compound & space group & functional & result \\
\hline
KLi2BN2 & I4/mmm, No. 139 & DFT-r2SCAN & unit-cell volume 139.5 Å³; number of atoms in the cell 12 \\
microcline (KAlSi3O8) & - & DFT-r2SCAN & unit cell volume (26 atoms) 363.2 Å³; volume per atom 13.97 Å³ \\
AuAsTe4 & C2/m, No. 12 & DFT-r2SCAN & unit cell volume (Z = 2) 323.9 Å³ \\
MnInAlTe4 & I-4, No. 82 & DFT-r2SCAN & conventional cell volume 476.8 Å³; number of atoms in the cell 14 \\